Calculated properties

compound; symmetry; functional; colour CIELAB (L*); colour CIELAB (a*); colour CIELAB (b*); colour CIELAB (C*)
Ba2Zn6Ge3; P-62m; r2SCAN; 79; -1; -2; 3
Ti3Ga; I4/mmm; r2SCAN; 80; 0.00; 1; 1
Pt5AuZn2; Pbam; r2SCAN; 86; -6; 6; 9
PtIrSe4; P2/m; r²SCAN+rVV10; 73; 0.00; -1; 1